At the DFT-r2SCAN level, orthorhombic Ti3Se (Cmcm) shows a ΔE_hull of 3 meV per atom, an atomisation energy per atom of 4.85 eV/atom, a density of states at the Fermi energy of 0.66 per eV per atom, a band-structure Sommerfeld coefficient γ_band of 6.24 mJ/(mol K²) and a calculated density of 5.67 g cm⁻³.
According to DFT-r2SCAN, Y5ScMg4 (P4/mmm) has a ΔE_hull of 21 meV per atom, an atomisation energy per atom of 3.22 eV/atom, a density of states at the Fermi energy of 0.94 per eV per atom, a band-structure Sommerfeld coefficient γ_band of 22.3 mJ/(mol K²) and a calculated density of 3.47 g cm⁻³.
According to DFT-r2SCAN, FeB-type YCu (Pnma) has a ΔE_hull of 0.0 meV per atom, an atomisation energy per atom of 4.25 eV/atom, a density of states at the Fermi energy of 0.62 per eV per atom, a band-structure Sommerfeld coefficient γ_band of 2.90 mJ/(mol K²) and a calculated density of 5.89 g cm⁻³.
According to DFT-r2SCAN, rhombohedral ordered Zr0.25Ti0.75Sb (R3) has a ΔE_hull of 50 meV per atom, an atomisation energy per atom of 4.32 eV/atom, a density of states at the Fermi energy of 0.51 per eV per atom, a band-structure Sommerfeld coefficient γ_band of 2.42 mJ/(mol K²), a calculated density of 7.31 g cm⁻³ and a formation energy per atom including spin-orbit coupling of -0.579 eV/atom.
According to DFT-r2SCAN, tetragonal MgPt5Bi (P4/mmm) has a ΔE_hull of 44 meV per atom, an atomisation energy per atom of 5.03 eV/atom, a density of states at the Fermi energy of 0.43 per eV per atom, a band-structure Sommerfeld coefficient γ_band of 7.14 mJ/(mol K²), a calculated density of 16.3 g cm⁻³ and a formation energy per atom including spin-orbit coupling of -0.338 eV/atom.
At the DFT-r2SCAN level, tetragonal La2NiPd3Al4 (P-4m2) shows a ΔE_hull of 50 meV per atom, an atomisation energy per atom of 4.71 eV/atom, a density of states at the Fermi energy of 0.71 per eV per atom, a band-structure Sommerfeld coefficient γ_band of 16.7 mJ/(mol K²) and a calculated density of 6.58 g cm⁻³.
According to r²SCAN+rVV10, rhombohedral AgSn2SeS3 (R-3m) has a ΔE_hull of 54 meV per atom, an atomisation energy per atom of 3.53 eV/atom, a density of states at the Fermi energy of 0.43 per eV per atom, a band-structure Sommerfeld coefficient γ_band of 7.00 mJ/(mol K²), a calculated density of 5.19 g cm⁻³ and a formation energy per atom including spin-orbit coupling of -0.377 eV/atom.
According to DFT-r2SCAN, Nb3CoAl3Si2 (P-62m) has a ΔE_hull of 82 meV per atom, an atomisation energy per atom of 5.42 eV/atom, a density of states at the Fermi energy of 0.38 per eV per atom, a band-structure Sommerfeld coefficient γ_band of 7.92 mJ/(mol K²) and a calculated density of 6.00 g cm⁻³.
At the DFT-r2SCAN level, tetragonal Sr2Au4Zn2Ga (I4/mmm) shows a ΔE_hull of 112 meV per atom, an atomisation energy per atom of 3.07 eV/atom, a density of states at the Fermi energy of 0.36 per eV per atom, a band-structure Sommerfeld coefficient γ_band of 7.74 mJ/(mol K²), a calculated density of 9.73 g cm⁻³ and a formation energy per atom including spin-orbit coupling of -0.505 eV/atom.
At the DFT-r2SCAN level, Mg2Rh5P3 (Cmc21) shows a ΔE_hull of 78 meV per atom, an atomisation energy per atom of 4.83 eV/atom, a density of states at the Fermi energy of 0.29 per eV per atom, a band-structure Sommerfeld coefficient γ_band of 6.9 mJ/(mol K²) and a calculated density of 7.72 g cm⁻³.
At the DFT-r2SCAN level, monoclinic Cr4Mn (C2/m) shows a ΔE_hull of 48 meV per atom, an atomisation energy per atom of 3.39 eV/atom, a density of states at the Fermi energy of 0.76 per eV per atom, a band-structure Sommerfeld coefficient γ_band of 8.95 mJ/(mol K²) and a calculated density of 6.48 g cm⁻³.
At the DFT-r2SCAN level, orthorhombic Ni3Si2 (Pnma) shows a ΔE_hull of 41 meV per atom, an atomisation energy per atom of 5.13 eV/atom, a density of states at the Fermi energy of 0.51 per eV per atom, a band-structure Sommerfeld coefficient γ_band of 6.05 mJ/(mol K²) and a calculated density of 6.69 g cm⁻³. When Ni3Si2 (orthorhombic, Cmc21) is measured, the density is 6.75 g/cm³.